First-principles data

Compound & Symmetry & System & Theory & Result \\
\hline
tetragonal SrCuSF & P4/nmm & missing F atom (v_F) & r²SCAN with HSE06 band edges & unpaired electrons (charge +1) 0.00; unpaired electrons (charge 0) 1 \\
rhombohedral Nb2AuC & R3m & - & r2SCAN & interband ε2 (3 eV) 20; interband ε2 (5 eV) 11 \\
orthorhombic Ba2MgBi2 & Cmc21 & O on the Bi site (O_Bi), crystallographic site 4a located at 0, 0.17, 0.73 & r²SCAN+rVV10 with HSE06 band edges & zero phonon line (electron capture at charge +1) 0.50 eV; relaxation energy (electron capture at charge +1) 0.49 eV \\
tetragonal BaIn3Ge & I4mm & - & r2SCAN & theoretical band gap 0.0 eV \\
HgCdS (Hg fraction 0.0625)/InP heterojunction, strained to GaP0.375Sb0.625 (110) & - & - & HSE06 + spin-orbit coupling & hole barrier from the first layer into the second -0.856 eV; theoretical first layer's gap 1.975 eV; theoretical second layer's gap 1.404 eV \\
tetragonal Ba2NbO4 & I4/mmm & - & r2SCAN & shear modulus 54.7 GPa; Young's modulus 143 GPa; Poisson ratio 0.31; density 6.36 g/cm³; hydrostatic bulk modulus 122 GPa; universal anisotropy index 0.33 \\
orthorhombic K2CrOF5 & Cmcm & - & r²SCAN+U & rms displacement along one axis at 0 K (K) 0.066 Å; rms displacement along one axis at 0 K (Cr) 0.048 Å; rms displacement along one axis at 0 K (O) 0.081 Å; rms displacement along one axis at 0 K (F) 0.074 Å \\
Ca2ScPuO6 & P21/c & - & r2SCAN & electron density of states mass 21 m_e; effective density of conduction states at 300 K 2.4e+21 per cm³; distance to the next conduction band of its spin 0.00 eV; distance to the conduction bottom of the other spin 0.39 eV; hole mass 7.4 m_e; hole density of states mass 6.7 m_e \\